{"formula": "pyrochlore Tm2Mn2O7", "xc": "r2SCAN+U", "local magnetic moment on Mn excluding 4f moments [μB]": 2.69}